First-principles data

[PBE] ordered Ba0.5Ca0.5SnO3 (P4/mmm): cell volume V = 139.7 Å³, number of atoms in the cell = 10
[PBEsol] In3Ga3P2Sb4 (C222): cell volume V (24 atoms) = 680.3 Å³
[r2SCAN] PVO4 (Cmcm): cell volume V = 243.0 Å³, number of atoms in the cell = 24
[r2SCAN+rVV10] Mg3VIn8Sn4As16 (Cm): cell volume V = 1766 Å³, number of atoms in the cell = 64
[PBEsol] LiAuP2 (Cc): cell volume V (16 atoms) = 273.6 Å³
[PBEsol] Ti2NbRu (P4/mmm): cell volume V = 123.4 Å³, number of atoms in the cell = 8, volume per atom = 15.43 Å³
[r2SCAN] BaLa3Pd (Pm-3m): cell volume V = 206.2 Å³, number of formula units Z = 1
[r2SCAN] Y4SnN3 (P63/mmc): cell volume V = 282.2 Å³, number of formula units Z = 2
[PW91] KO4I (I41/a): cell volume V (24 atoms) = 431.5 Å³
[revPBE] SiSn (Fm-3m): cell volume V = 186.7 Å³, number of formula units Z = 4
[r2SCAN+rVV10] Cs4V2O7 (C2/m): cell volume V = 550.9 Å³, number of formula units Z = 2, volume per atom = 21.19 Å³
[r2SCAN] Sr2Cu2IrO5 (C2/c): cell volume V (160 atoms) = 2067 Å³
[r2SCAN] SrPdIn4 (Cmcm): cell volume V = 592.3 Å³, number of formula units Z = 4
[r2SCAN] Fe2Pd8Ag (C2/m): cell volume V (Z = 2) = 325.4 Å³
[HSE06] ScNb3C2P2 (P3m1): cell volume V = 109.9 Å³, number of atoms in the cell = 8
[MACE-MPA-0 (machine-learned potential)] Ni2SiGe (Pmc21): cell volume V = 102.9 Å³, number of atoms in the cell = 8
[r2SCAN] SbGa4PAs4 (R3m): cell volume V (hexagonal axes) = 727.6 Å³, number of formula units Z = 3
[MACE-MPA-0 (machine-learned potential)] ZrTaVSi6 (P2): cell volume V = 130.7 Å³, number of atoms in the cell = 9
[r2SCAN] Fr2PdAs (Amm2): cell volume V = 621.1 Å³, number of atoms in the cell = 16
[r2SCAN] Ta5Nb3Au2 (Amm2): cell volume V = 356.2 Å³, number of formula units Z = 2
[r2SCAN+rVV10] SrAgP (P63/mmc): cell volume V (6 atoms) = 137.7 Å³
[r2SCAN] Ta2CuZn3 (P63/mmc): cell volume V = 171.2 Å³, number of atoms in the cell = 12, volume per atom = 14.27 Å³
[HSE06] Cd3Pb3Se2Te4 (Cm): cell volume V (Z = 2) = 829.2 Å³
[PBEsol] Mg2Cd4Se2S3Te (Cm): cell volume V (24 atoms) = 641.0 Å³
[PBEsol] AuMnZrS4 (Imma): cell volume V = 540.1 Å³, number of formula units Z = 4
[EAM (force field)] Pt2CuAl (P2/m) (remark: doubtful: it relaxed to a cell whose proportions differ from the given one's by over 8%): cell volume V = 56.17 Å³, number of formula units Z = 1, volume per atom = 14.04 Å³
[r2SCAN] BaAg2SiS2Te2 (C2): cell volume V = 443.4 Å³, number of formula units Z = 2, volume per atom = 27.71 Å³
[PBEsol] LaCr2AlO6 (R3) (remark: not the ground state): cell volume V (hexagonal axes, Z = 3) = 317.9 Å³
[PBEsol] La4C3 (I-43d): cell volume V (Z = 4) = 570.2 Å³
[PET-OMat-S (machine-learned potential)] LiF (Fm-3m): cell volume V = 66.96 Å³, number of formula units Z = 4, volume per atom = 8.370 Å³
[PET-OMAD-S (machine-learned potential)] ordered TiSi0.5Ge0.5 (Pmmm): cell volume V = 59.27 Å³, number of atoms in the cell = 4, volume per atom = 14.82 Å³
[r2SCAN+rVV10] C8H12N6O6 (P21/c): cell volume V = 561.9 Å³, number of atoms in the cell = 64, volume per atom = 8.780 Å³